First-principles data

intermetallic RuBe2Al4 (space group Cmmm, #65)
functional: PBEsol
cell volume V: 188.7 Å³
number of formula units Z: 2
volume per atom: 13.48 Å³

gallium titanium telluride (GaTiTe2) (space group P6_3/mmc, #194)
functional: r2SCAN
cell volume V: 208.2 Å³
number of atoms in the cell: 8

HfSi2GeO8 (space group Immm, #71)
functional: r2SCAN
cell volume V (24 atoms): 225.1 Å³

HfNi2Si3 (space group P-4m2)
functional: SevenNet-l3i5 (machine-learned potential)
cell volume V (6 atoms): 89.25 Å³

TaNb2CN2 (space group P3m1, #156)
functional: MACE-MPA-0 (machine-learned potential)
cell volume V: 67.07 Å³
number of atoms in the cell: 6
volume per atom: 11.18 Å³

Mg3Sb2 (magnesium antimonide) (space group P-3m1, #164)
functional: r2SCAN
cell volume V: 130.9 Å³
number of formula units Z: 1

In3SbSe3Te3 (space group Pm, #6)
functional: LDA
cell volume V: 270.9 Å³
number of formula units Z: 1
volume per atom: 27.09 Å³

Cd3Se2S (space group Cmc2_1, #36)
functional: PET-OMat-S+D3(BJ) (machine-learned potential)
cell volume V: 659.9 Å³
number of atoms in the cell: 24
volume per atom: 27.50 Å³

mercury molybdenum fluoride (HgMoF6) (space group P6_3/mmc, #194)
functional: rev-vdW-DF2
remark: doubtful
cell volume V (Z = 2): 293.9 Å³
volume per atom: 18.37 Å³

zinc-blende beryllium sulphide (space group F-43m, #216)
functional: r2SCAN
cell volume V (8 atoms): 116.1 Å³

Ge2SbScSe5 (space group P3m1, #156)
functional: rev-vdW-DF2
cell volume V (9 atoms): 217.1 Å³

InGa2PBi2 (space group I-4m2, #119)
functional: PBE
cell volume V (Z = 2): 376.7 Å³
volume per atom: 31.39 Å³